At the r2SCAN+rVV10 level, C$_8$H$_6$Cl$_4$CuN$_4$ (space group P2$_1$/c, monoclinic) shows a mean Bader atomic volume of copper of 10.6 Å^3, a mean Bader atomic volume of carbon of 9.1 Å^3, a mean Bader atomic volume of nitrogen of 13.8 Å^3, a mean Bader atomic volume of hydrogen of 5.2 Å^3 and a mean Bader atomic volume of chlorine of 28.1 Å^3.

At the r2SCAN level, strontium iridium germanide (SrIrGe) (space group P$\bar{6}$m2, hexagonal) shows a mean Bader atomic volume of strontium of 19.2 Å^3, a mean Bader atomic volume of iridium of 30.4 Å^3 and a mean Bader atomic volume of germanium of 21.6 Å^3.

At the r2SCAN level, intermetallic VWMo (space group Amm2, orthorhombic) shows a mean Bader atomic volume of vanadium of 10.7 Å^3, a mean Bader atomic volume of tungsten of 17.9 Å^3 and a mean Bader atomic volume of molybdenum of 16.1 Å^3.

At the r2SCAN level, intermetallic RhPt (space group R$\bar{3}$m, rhombohedral) shows a mean Bader atomic volume of rhodium of 13.7 Å^3 and a mean Bader atomic volume of platinum of 15.3 Å^3.